| Compound | Symmetry | Functional | Result |
|---|---|---|---|
| Li2AlH5 | P4/mmm | vdW-DF3-opt1 | unit cell volume 79.58 Å³; number of formula units Z 1 |
| Na2ZrGeS5 | Cmc21 | r2SCAN | unit cell volume 817.2 Å³; number of formula units Z 4 |
| Cu12IrO4(PO4)3 | P1 | r2SCAN | unit cell volume 366.7 Å³; number of atoms in the cell 32; volume per atom 11.46 Å³ |
| HgAu₃LiHf | Cm | PBEsol | unit cell volume 212.8 Å³; number of atoms in the cell 12 |
| Al₃YS₆ | C2/c | r2SCAN | unit cell volume (Z = 4) 815.6 Å³ |
| 4H-cadmium(II) telluride | P6₃mc | PBEsol | unit cell volume 273.8 Å³; number of formula units Z 4 |
| Ti₈C₅ | R-3m | PBEsol | unit cell volume (hexagonal axes, 39 atoms) 471.4 Å³ |
| PbCs₂Se₂ | C2/c | r2SCAN | unit cell volume (Z = 4) 870.8 Å³ |
| SnSr₂Si | Amm2 | r2SCAN | unit cell volume 251.0 Å³; number of formula units Z 2 |
| CdZn7S8 | P3m1 | PBE | unit cell volume 333.6 Å³; number of formula units Z 1 |
| TlVO3 | Pbcm | r2SCAN+U | unit cell volume (20 atoms) 333.4 Å³ |
| Pb₃C₂Ge | P3m1 | PET-OMAD-S (machine-learned potential) | unit cell volume (6 atoms) 133.0 Å³ |
| Ga₂ZnRh₅Y₂ | P4/mbm | r2SCAN | unit cell volume 328.2 Å³; number of formula units Z 2 |
| scandium orthoarsenate | P2/c | PBE | unit cell volume 127.8 Å³; number of formula units Z 2; volume per atom 10.65 Å³ |
| FeCu₂SbO₆ | P1 | r2SCAN+U | unit cell volume (10 atoms) 106.1 Å³ |
| Ti₃N₂ | R-3c | PBEsol | unit cell volume (hexagonal axes) 327.0 Å³; number of formula units Z 6 |
| fluorite thorium(IV) oxide | - | r2SCAN | unit cell volume (Z = 4) 175.8 Å³; volume per atom 14.65 Å³ |
| Be₂CdSeS₂ | Cc | HSE06 | unit cell volume 438.0 Å³; number of formula units Z 4; volume per atom 18.25 Å³ |
| AmKSiSe₄ | P2₁ | r2SCAN+rVV10 | unit cell volume (14 atoms) 394.7 Å³ |
| MnGa3Nb11WO36 | P1 | r2SCAN | unit cell volume 616.2 Å³; number of atoms in the cell 52 |
| RuTaGe | P-6m2 | SCAN | unit cell volume 45.07 Å³; number of atoms in the cell 3 |
| GaAl₂Ir₆Ca₆ | Immm | r2SCAN | unit cell volume (30 atoms) 614.3 Å³; volume per atom 20.48 Å³ |
| Ga₃Ti₂Hf₃ | P6₃/mcm | r2SCAN | unit cell volume 289.9 Å³; number of atoms in the cell 16 |
| AlLa₃O₆ | Cmc2₁ | r2SCAN | unit cell volume 622.0 Å³; number of formula units Z 4 |
| tricalcium diphosphide | R-3c | r2SCAN | unit cell volume (hexagonal axes) 870.0 Å³; number of formula units Z 6 |
| Pu₂PaRb₂S₆ | C2/m | r2SCAN+rVV10 | unit cell volume (Z = 2) 675.4 Å³ |
| h-boron nitride | - | r2SCAN+rVV10 | unit cell volume 35.03 Å³; number of formula units Z 2; volume per atom 8.758 Å³ |
| GaCu₆La₂ | P-3m1 | PET-MAD-S 1.6 (machine-learned potential) | unit cell volume (Z = 1) 153.7 Å³; volume per atom 17.08 Å³ |
| MoV₃Si₂ | Fmm2 | MACE-MPA-0 (machine-learned potential) | unit cell volume (Z = 4) 320.4 Å³ |
| L12 ScPd3 | Pm-3m | PBEsol | unit cell volume (4 atoms) 61.35 Å³ |
| KB5O7(OH)2·H2O | P21/c | r2SCAN+rVV10 | unit cell volume 776.8 Å³; number of formula units Z 4; volume per atom 9.710 Å³ |
| ZnPt₃B | R-3m | r2SCAN | unit cell volume (hexagonal axes) 427.5 Å³; number of atoms in the cell 30 |